* gold(I) fluoride (P2₁/m): r2SCAN+rVV10 bulk modulus 52 GPa
* Ba₄AuO (P2₁/m): r2SCAN formation energy -1.19 eV/atom
* ZrTi2N3 (P-3m1), Pb substituting for Zr, 1 in 8: mBEEF density of states within about 0.4 eV of the Fermi level 0.386 states/eV per atom
* Ti₄Co₃Ni (R3̄m): r2SCAN + SOC spin magnetisation 0.13 T